Calculated properties

KCrSe2 (#166) by r2SCAN+rVV10 => unit cell volume (hexagonal axes) 277.6 Å³, number of atoms in the cell 12
In3NP2 (#44) by DFT (PBEsol) => unit-cell volume (Z = 2) 259.3 Å³
Ru2CoNiAl4 (#123) by MACE-MPA-0 (machine-learned potential) => volume of the conventional unit cell 102.5 Å³, number of atoms in the cell 8
wurtzite GaP (#186) by PET-OMAD-S (machine-learned potential) => unit cell volume (4 atoms) 80.43 Å³
In4Al4NAs7 (R3m) by PBE0 => volume of the unit cell (hexagonal axes, Z = 3) 1141 Å³
Cs3InO3 (#12) by r2SCAN+rVV10 => volume of the conventional unit cell (Z = 4) 688.2 Å³
TlH2N (#11) by rev-vdW-DF2 => unit-cell volume 110.1 Å³, number of formula units Z 2
Sc4Ni2AlGe4 (#12) by r2SCAN meta-GGA => unit cell volume 367.4 Å³, number of formula units Z 2, volume per atom 16.70 Å³
Pd2Sb (#36) by DFT (PBEsol) => unit cell volume (24 atoms) 410.6 Å³
RbNaFe2O4 (#4) by r2SCAN meta-GGA => unit cell volume 246.6 Å³, number of formula units Z 2, volume per atom 15.41 Å³
HfSnO4 (#65) by MS-B86bl => cell volume V (Z = 2) 150.3 Å³
LiNO3 (#167) by BLYP => volume of the conventional unit cell (hexagonal axes) 311.4 Å³, number of formula units Z 6
Ta3W2Co (#123) by HSE06 hybrid DFT => cell volume V (6 atoms) 95.62 Å³
Ti2Nb (#139) by HSE06 hybrid DFT => cell volume V (Z = 2) 104.0 Å³
Ti3Ga3Al2 (#47) by PET-OMAD-S (machine-learned potential) => cell volume V (Z = 1) 122.4 Å³, volume per atom 15.30 Å³
Zr5Hg (#123) by MS-PBEl => cell volume 135.7 Å³, number of atoms in the cell 6
CaTiF6 (#12) by SevenNet-l3i5 (machine-learned potential) => unit cell volume (16 atoms) 289.2 Å³
Ti9Ta11Sn2Ge6C16 (R-3m) by DFT (PBEsol) => unit cell volume (hexagonal axes, Z = 3) 1675 Å³, volume per atom 12.69 Å³
BaSb (#225) by SCAN+rVV10 => volume of the unit cell (8 atoms) 348.4 Å³
Tl2Sr2Pb2Mg3Ge4Se16 (#122) by HSE06 hybrid DFT => conventional cell volume (Z = 4) 3276 Å³
Mg4Y5Zn (P4/mmm) by r2SCAN meta-GGA => unit cell volume 266.7 Å³, number of formula units Z 1, volume per atom 26.67 Å³
Ge2Te3 (#15) by HSEsol => volume of the conventional unit cell 1343 Å³, number of atoms in the cell 40
Mg2(SO4)S (P21/c) by r2SCAN+rVV10 => volume of the unit cell 448.0 Å³, number of atoms in the cell 32
Cu3Cd2Ge (#213) by r2SCAN meta-GGA => unit cell volume 362.9 Å³, number of atoms in the cell 24, volume per atom 15.12 Å³
TiS (#194) by PET-OMAD-S (machine-learned potential) => cell volume V (Z = 2) 57.01 Å³, volume per atom 14.25 Å³
SiO2 (#122) by r2SCAN meta-GGA => unit-cell volume 178.9 Å³, number of atoms in the cell 12
GaB3N2As2 (#156) by DFT-LDA => volume of the unit cell (8 atoms) 97.87 Å³
Mg3ZnSe3Te (#6) by DFT (PBEsol) => unit cell volume (8 atoms) 213.8 Å³
monoclinic InSe by PBEsol+D3(BJ) => volume of the conventional unit cell (8 atoms) 189.9 Å³, volume per atom 23.74 Å³
Pb6CdTe7 (#139) by r2SCAN meta-GGA => unit cell volume 952.1 Å³, number of formula units Z 2
PdAuPb4Sb4 (C222) by DFT (PBE) => volume of the conventional unit cell 568.3 Å³, number of formula units Z 2, volume per atom 28.41 Å³
AlIn3PAs3 (Pm) by MACE-MPA-0 (machine-learned potential) => volume of the unit cell 217.3 Å³, number of formula units Z 1, volume per atom 27.17 Å³